Simulation summary

With diffusion Monte Carlo on cohesion (with LDA's fixed nodes), we obtain for Rb2LiAsO4 (Cmc21) an E_coh (DMC) of 4.17 eV/atom.
With diffusion Monte Carlo on cohesion (with LDA's fixed nodes), we obtain for Na2ZrBr6 (R-3) an E_coh (DMC) of 3.587 eV/atom.